Computed values

| Formula | Functional | Result |
|---|---|---|
| Ag<sub>2</sub>SeO<sub>4</sub>(011)/Ag<sub>3</sub>PO<sub>4</sub>(110) heterointerface | r²SCAN+rVV10 with HSE06 band edges | VBM of Ag<sub>2</sub>SeO<sub>4</sub> relative to Ag<sub>3</sub>PO<sub>4</sub> -0.182 eV; CBM of Ag<sub>2</sub>SeO<sub>4</sub> relative to Ag<sub>3</sub>PO<sub>4</sub> 0.0837 eV |
| Si<sub>2</sub>CN<sub>4</sub>(100)/BaSe(100) heterointerface | r²SCAN+rVV10 with HSE06 band edges | VBM of Si<sub>2</sub>CN<sub>4</sub> relative to BaSe -2.39 eV; CBM of Si<sub>2</sub>CN<sub>4</sub> relative to BaSe 0.707 eV |
| R-3 ZnSnF6(11-20) on I41/amd HfSiO4(110) | r²SCAN+rVV10 with HSE06 band edges | VBM of ZnSnF<sub>6</sub> relative to HfSiO<sub>4</sub> -1.68 eV; CBM of ZnSnF<sub>6</sub> relative to HfSiO<sub>4</sub> -2.64 eV |
| BaBiO<sub>3</sub>(10-1)/Cu<sub>2</sub>O(110) heterointerface | r²SCAN+rVV10 with HSE06 band edges | VBM of BaBiO<sub>3</sub> relative to Cu<sub>2</sub>O 0.494 eV; CBM of BaBiO<sub>3</sub> relative to Cu<sub>2</sub>O -0.870 eV |